Calculated properties

| Crystal | Space group | Functional | Remark | Result |
|---|---|---|---|---|
| NiCuLiF6 | R-3 | r2SCAN+rVV10 | - | net moment per formula unit 0.00 μB |
| CoNiPd6 | P4/mmm | r2SCAN meta-GGA | - | magnetic moment per formula unit 5.22 μB |
| HgAg2SI2 | Cmc21 | r2SCAN+D4 | - | magnetic moment per formula unit 0.00 μB |
| Be5Ni4Co | R-3m | r2SCAN meta-GGA | - | net moment per formula unit 0.00 μB |
| NaGaGe2O6 | C2/c | r2SCAN+rVV10 | - | magnetic moment 0.00 μB/formula unit |
| ZrP2O6F2 | P-3m1 | r2SCAN meta-GGA | - | magnetic moment per formula unit 0.00 μB |
| NiMn2SnO6 | R3 | AM05 | not the ground state | net magnetic moment 9.38 μB/formula unit |
| VBaNaO4 | P3m1 | r2SCAN+rVV10 | - | magnetic moment per formula unit 0.00 μB |
| GaNiO3 | P63/mmc | optB86b-vdW | another spin order may be lower | total spin moment 1.00 μB per formula unit |
| SrBaNI | R-3m | r2SCAN+rVV10 | - | net magnetisation per formula unit 0.00 μB |
| GdVO4 | I41/amd | r2SCAN meta-GGA | other calculations of this phase find no net moment | total spin moment 7.00 μB per formula unit |
| Ga3AlN4 | Pm | r2SCAN meta-GGA | - | net magnetisation per formula unit 0.00 μB |